DFT results

When CuRhAs in F$\bar{4}$3m is calculated with r2SCAN, the volume of the unit cell is 183.3 Å³, the number of formula units Z is 4 and the volume per atom is 15.27 Å³. We ran r2SCAN+rVV10 on Ag$_{3}$TeBr in R32 and found that its conventional cell volume (hexagonal axes, 15 atoms) is 403.6 Å³.